Formula  Symmetry  Functional  Bulk elastic modulus [GPa]
TiLaSb3  Pbcm  r²SCAN+rVV10  70
NiSrAs  P63/mmc  r²SCAN  75
VNi2  Cmcm  MACE-MPA-0 (machine-learned potential)  195
CuNaCs2F6  Fm-3m  r²SCAN  43
TiZr4ScSi4  P4/m  PBEsol  136
Mo2V2C3  C2/m  r²SCAN  254
ZnIr2HfLa  I-4m2  r²SCAN  135
Sc2HfN2  Immm  PET-OMat-S (machine-learned potential)  145
ordered In0.2Al0.8Sb  Imm2  r²SCAN+rVV10  55
Hf4GeC2P  P-6m2  PBEsol  176
ZnHg4Se4Te  Imm2  SevenNet-l3i5 (machine-learned potential)  43
InO2F4  C2/m  r²SCAN+rVV10  76
copper germanide (Cu3Ge)  P63/mmc  r²SCAN  145
Si3P4  C2/m  r²SCAN  28
MgMn2(BO3)2  R-3  r²SCAN+U  137
AlRbP  C2/m  PBEsol  31